{"formula": "ilmenite-type ZnTiO₃", "sg": "R3̄", "xc": "optB86b-vdW", "net magnetisation [μB per formula unit]": 0.00}